r²SCAN run on NbC (P6_3/mmc), (10-10) face (remark: on (10−10), with the saddle 0.38 eV below the gas) finished: energy barrier for dissociating gaseous H2O on the surface (r²SCAN) = 0.00 eV
r²SCAN run on Sc7SiS5 (Cmcm) finished: Si-site V_zz = 2.23 ×10²¹ V/m², EFG asymmetry parameter η at the Si site = 0.83
r²SCAN run on SrInNbO5 (C2/c) finished: electron effective mass along the b axis = 0.50 m_0, electron m* at 6° relative to [101] = 0.58 m_0, conduction-band effective mass along the [10−1] axis = 0.95 m_0
r²SCAN run on Ni2Pt3Ga3 (P6_3/mcm) finished: imaginary part of the interband dielectric function at 3 eV = 10, imaginary part of the interband dielectric function at 5 eV = 9.1
r²SCAN run on cubic RbZnF3 finished: magnetic moment = 0.00 μB/atom
r²SCAN run on SrCrIn5 (P4/mmm) finished: average partial charge on strontium by Bader partitioning = 1.25 e, average partial charge on chromium by Bader partitioning = 0.33 e, average partial charge on indium by Bader partitioning = -0.32 e
r2SCAN+rVV10 run on BaCaSb (P4/nmm) finished: Ca–Sb nearest-neighbor distance = 3.29 Å, Ba–Sb nearest-neighbor distance = 3.64 Å
MACE-MPA-0 (machine-learned potential) run on Pt3Al (Pm-3m), point defect Cr_Al, 1 out of 8 finished: substitutional energy = 1.75 eV
HSE06+BSE run on PtSeSO8 (Cm), +0.8% (010) biaxial strain finished: first bright exciton energy E_X = 2.845 eV
HSE06 run on Eu2PBr (R-3m) finished: magnetic moment = 3.50 μB/atom
GGA-PBEsol run on Fe7Si (I4/mmm) finished: elastic tensor component C13 = 172.4 GPa, elastic tensor component C33 = 307.1 GPa, elastic tensor component C44 = 155.3 GPa, largest atomic spin magnetic moment = 2.246 Bohr magnetons, magnetocrystalline anisotropy K per atom (K > 0 for an easy axis) = 0.051 meV atom⁻¹, MAE per unit volume (positive for easy-axis anisotropy) = 0.762 MJ/m³
r²SCAN run on Ni2CuC2 (P-3m1) finished: crystallographic density D_x = 6.48 g cm⁻³, E_compound − E_competing phases = 55 meV atom⁻¹, atomization energy per atom = 5.63 eV per atom, Fermi-level density of states = 0.52 per eV per atom